formula & symmetry & expt. & theory & result \\
\hline
V8Ga2Al & C2/m & - & r2SCAN & shear modulus 80.9 GPa; Young's modulus 205 GPa; Poisson ratio 0.26; density 6.23 g/cm³; hydrostatic bulk modulus 144 GPa; universal anisotropy index 0.77 \\
antiperovskite Lu3InN & Pm-3m & - & r2SCAN & shear modulus 79.6 GPa; Young's modulus 190 GPa; Poisson ratio 0.19; density 10.8 g/cm³; hydrostatic bulk modulus 104 GPa; universal anisotropy index 0.00 \\
Bi₆O₈S & R3̄ & - & r2SCAN & shear modulus 22.2 GPa; Young's modulus 47.2 GPa; Poisson ratio 0.06; density 8.37 g/cm³; hydrostatic bulk modulus 18.0 GPa; universal anisotropy index 0.65 \\
GaCuCoTi & F4̄3m & - & r2SCAN & shear modulus 74.2 GPa; Young's modulus 192 GPa; Poisson ratio 0.30; density 7.73 g/cm³; hydrostatic bulk modulus 156 GPa; universal anisotropy index 1.6 \\
calcium titanium sulfide (CaTiS₃) & P1 & - & r2SCAN & shear modulus 18.2 GPa; Young's modulus 46.8 GPa; Poisson ratio 0.28; density 2.60 g/cm³; hydrostatic bulk modulus 33.3 GPa; universal anisotropy index 1.9 \\
Ru₂USi₂ & I4/mmm & density = 10.1 g/cm³ (body-centred tetragonal), bulk modulus = 137 GPa (fct, adiabatic, approximate) & r2SCAN & shear modulus 92.4 GPa; Young's modulus 234 GPa; Poisson ratio 0.27; density 9.95 g/cm³; hydrostatic bulk modulus 168 GPa; universal anisotropy index 0.36 \\
VZn₂BiO₆ & P1̄ & - & r²SCAN+rVV10 & shear modulus 35 GPa; Young's modulus 93 GPa \\
Hf₄BaN₆ & P2₁/m & - & r2SCAN & shear modulus 54 GPa; Young's modulus 144 GPa \\
ZrCaSb & P4/nmm & - & r2SCAN & shear modulus 38 GPa; Young's modulus 96 GPa \\
CdKAs & P4/nmm & - & r²SCAN+rVV10 & shear modulus 18 GPa; Young's modulus 46 GPa \\
ZnPtRhNb & I4̄m2 & - & r2SCAN & shear modulus 78.2 GPa; Young's modulus 211 GPa; Poisson ratio 0.35; density 12.7 g/cm³; hydrostatic bulk modulus 228 GPa; universal anisotropy index 1.8 \\
VMnN & P4/nmm & - & r2SCAN & shear modulus 131 GPa; Young's modulus 315 GPa \\